Computed values

compound	space group	system	method	remark	ΔH_f (E_F = E_VBM + E_g/2) [eV]
MgAs2	I4122	O on As's site, in the growth that favours it most	r²SCAN with HSE06 band edges	-	3.68
SrCa2O3	P-3m1	Sr vacancy, in the growth that favours it most	r²SCAN with HSE06 band edges	-	0.03
Mo₂SeS₃	P3m1, no. 156	Re_Mo center, growth environment in which the defect forms most readily, lattice site 1b (1/3, 2/3, 0.49)	r²SCAN+rVV10 with HSE06 band edges	further charges may be stable	0.49
BaGeSiS4	P21/m	P on Si's site, in the growth that favours it most	r²SCAN+rVV10 with HSE06 band edges	-	1.12
yttrium pentaphosphide	P2₁/m, no. 11	V_Y center, optimal growth conditions for forming the defect	r²SCAN with HSE06 band edges	further charges may be stable	3.59
aluminium arsenide	-	Mg_Al center, optimal growth conditions for forming the defect	r²SCAN with HSE06 band edges	further charges may be stable	0.46
Cs₄Mg₃H₁₀	Cmce, no. 64	Zn_Mg center, 4a site (0, 0, 0), in equilibrium with the host's decomposition products	r²SCAN with HSE06 band edges	-	1.30
2H-SnS2	#164	Sn-site Er, in the growth regime where the defect forms most readily	r²SCAN+rVV10 with HSE06 band edges	-	1.27
SrAu₂S₂	I4₁/amd, no. 141	P_S center, optimal growth conditions for forming the defect	r²SCAN+rVV10 with HSE06 band edges	-	2.91
scandium sesquiselenide	C2/m, no. 12	Dy_Sc center, defect at 2d (0, 0.5, 0.5), synthesis conditions under which it forms most readily	r²SCAN with HSE06 band edges	-	0.06
W₃Te₂Se₄	P6̄m2, no. 187	Te_Se center, Wyckoff position 2g (0, 0, 0.41), chemical potential limit giving the lowest defect formation energy	r²SCAN+rVV10 with HSE06 band edges	-	0.02
MgCuP	Pnma, no. 62	Hᵢ center, optimal growth conditions for forming the defect	r²SCAN with HSE06 band edges	-	1.95
Sc3InS6	R3	N on S's site, site 9b at 0.0 0.69 0.6, in the growth that favours it most	r²SCAN with HSE06 band edges	further charges may be stable	2.02
K3AlAs2	P-1	Mg on Al's site, site 2i at 0.43 0.28 0.08, in the growth that favours it most	r²SCAN+rVV10 with HSE06 band edges	further charges may be stable	0.33
SbO(AsO4)	P212121	O vacancy, site 4a at 0.19 0.02 0.81, in the growth that favours it most	r²SCAN with HSE06 band edges	-	0.96
SrCaTeSe	R3m, no. 160	Te_Se center, optimal growth conditions for forming the defect	r²SCAN+rVV10 with HSE06 band edges	-	-0.03
palladium thiophosphate	P3̄m1, no. 164	Br_S center, defect at 2d (1/3, 2/3, 0.6), optimal synthesis conditions for its formation	r²SCAN+rVV10 with HSE06 band edges	further charges may be stable	1.27
half-Heusler TiCoSb	F-43m	Sb vacancy, in the growth that favours it most	r²SCAN with HSE06 band edges	-	4.70
strontium yttrate	Cmcm, no. 63	La_Sr center, optimal growth conditions for forming the defect	r²SCAN with HSE06 band edges	-	-1.93
TiGe₂O₆	C2/c, no. 15	V_O center, Wyckoff position 8f (0.13, 0.52, 0.44), at the chemical potential limit most favorable to the defect	r²SCAN with HSE06 band edges	-	-0.19
HgZnTe₂	P4̄m2, no. 115	Li_Zn center, optimal growth conditions for forming the defect	r²SCAN+rVV10 with HSE06 band edges	-	0.07
wadsleyite (dimagnesium silicate)	Imma, no. 74	Li_Mg center, 4a site at x = 0, y = 0, z = 0, growth conditions giving the lowest defect formation energy	r²SCAN with HSE06 band edges	further charges may be stable	-0.31
actinium(III) chloride	P6₃/m, no. 176	S_Cl center, optimal growth conditions for forming the defect	r²SCAN+rVV10 with HSE06 band edges	-	0.78
Ag2SnTeS2	Imm2	N on S's site, in the growth that favours it most	r²SCAN+rVV10 with HSE06 band edges	-	3.49
brownmillerite-type C2A	-	V_O center, growth environment most conducive to this defect, lattice site 8c (0.01, 0.75, 0.24)	r²SCAN with HSE06 band edges	further charges may be stable	0.19
NbSeCl₃	P2/c, no. 13	O_Cl center, Wyckoff position 4g (0.25, 0.05, 0.8), chemical potential limit giving the lowest defect formation energy	r²SCAN+rVV10 with HSE06 band edges	-	1.27
AgCdInSe₃	Cm, no. 8	Mg_In center, optimal growth conditions for forming the defect	r²SCAN+rVV10 with HSE06 band edges	further charges may be stable	0.45
GaAlTe₃	Cc, no. 9	V_Al center, optimal growth conditions for forming the defect	r²SCAN+rVV10 with HSE06 band edges	further charges may be stable	0.96
Ca₄Bi₂O	I4/mmm, no. 139	Li_Ca center, growth environment most conducive to this defect, lattice site 4c (0, 0.5, 0)	r²SCAN+rVV10 with HSE06 band edges	-	0.01
beta-hafnium molybdate	-	Cl_O center, Wyckoff position 8f (0.13, 0.46, 0.66), at the chemical potential limit most favorable to the defect	r²SCAN with HSE06 band edges	further charges may be stable	0.65
alpha-arsenic(III) selenide	-	Mg_As center, 4e site at (0.37, 0.2, 0.76), most favorable growth conditions for the defect	r²SCAN+rVV10 with HSE06 band edges	further charges may be stable	1.08
Cd₄Te₂SeS	I4̄2m, no. 121	V_Se center, optimal growth conditions for forming the defect	r²SCAN+rVV10 with HSE06 band edges	further charges may be stable	1.05